## Bi2S5Sn2 (space group P-3m1)
r2SCAN+rVV10 results
electrons per atom (filled shells, S 3p): 4.6
band centre from the valence band top (filled shells, S 3p): -3.15 eV